Within r²SCAN, Hg7Ga11Ge7P25 (P1, #1) is found to have a magnetic moment per formula unit of 0.00 μB.
Within HSE06+D3, chalcopyrite ZnSnAs2 (I-42d) is found to have a total spin moment of 0.00 μB/formula unit.
C16H24Cl4CuN2 (C2, #5) was studied in r²SCAN, where its magnetic moment equals 1.00 μB per formula unit.
MnGaGe (P4/nmm) was studied in WC (remark: other calculations of this phase find no net moment), where its total magnetic moment per formula unit equals 1.70 μB.
SbI (Pnma, #62) was studied in vdW-DF-cx, where its total magnetic moment equals 0.00 μB/formula unit.
Within HLE17, CrSCl (P3m1, #156) is found to have a magnetic moment of 3.00 μB per formula unit.
Nb4O5 (Cmmm) was studied in GGA-PBE, where its total magnetic moment equals 0.00 μB per formula unit.
Zr2P3Se (P4mm, #99) was studied in r2SCAN+rVV10, where its magnetic moment per formula unit equals 0.00 μB.